Li3Ir2Ga3 (R3m) was studied in r²SCAN, where its ħω_p equals 5.48 eV, its square root of the mean-square Fermi velocity equals 6.94 ×10⁵ m/s, its product of resistivity and mean free path equals 12.8 ×10⁻¹⁶ Ω m², its minimum unscreened plasma frequency equals 3.74 eV, its maximum plasma frequency equals 6.17 eV and its resistivity–mean free path product along the best axis equals 10.4 ×10⁻¹⁶ Ω m².